Calculated properties

crystal & space group & system & method & frequency below which heat is carried (50%) [cm-1] & frequency below which heat is carried (90%) [cm-1] \\
\hline
monoclinic Ba$_2$NbN$_3$ & C2/c, no. 15 & calculated at 600 K & r2SCAN & 43 & 364 \\
MgZn7Se8 & F-43m & at 300 K & r2SCAN & 42 & 88 \\
trigonal LaPdSbO$_6$ & P312, no. 149 & calculated at 600 K & r2SCAN & 71 & 216 \\
monoclinic BaMnB$_2$O$_5$ & P2$_1$/c, no. 14 & calculated at 600 K & r2SCAN+U & 44 & 125 \\
tetragonal Ga$_2$SiSe & I-42d, no. 122 & calculated at 600 K & r2SCAN & 50 & 119 \\
orthorhombic MgB$_4$ & Pnma, no. 62 & calculated at 300 K & r2SCAN & 153 & 463 \\
Zn3Al2SeS5 & R3 & at 300 K & r2SCAN & 40 & 75 \\
tetragonal BaCo$_2$V$_2$O$_8$ & I4$_1$/acd, no. 142 & calculated at 600 K & r2SCAN+U & 50 & 234 \\